r²SCAN+U predicts that TlFe(SeO4)2 in P321, trigonal has a unit-cell volume of 189.1 Å³ and a number of formula units Z of 1.
DFT-r2SCAN gives SbB3As4 in P-4m2, tetragonal a unit cell volume (8 atoms) of 138.1 Å³.
DFT (LDA) gives rutile-type WO2 a unit cell volume of 64.86 Å³, a number of formula units Z of 2 and a volume per atom of 10.81 Å³.
SOGGA gives Al7In in Fm-3m a unit cell volume of 549.8 Å³, a number of formula units Z of 4 and a volume per atom of 17.18 Å³.
vdW-DF3-opt1 gives HgCd3S2Se2 in R3m a unit cell volume (hexagonal axes) of 517.9 Å³, a number of formula units Z of 3 and a volume per atom of 21.58 Å³.
r²SCAN+rVV10 predicts that Cd3GaSb3 in P21/c, monoclinic has a volume of the conventional unit cell of 826.6 Å³ and a number of atoms in the cell of 28.
r²SCAN+rVV10 predicts that PrNi2Sb2 in I4/mmm, tetragonal (remark: not the ground state) has a conventional cell volume of 201.5 Å³ and a number of formula units Z of 2.
r²SCAN+D3(BJ) gives TaW3S4Se4 in Imm2 a volume of the unit cell (24 atoms) of 471.1 Å³ and a volume per atom of 19.63 Å³.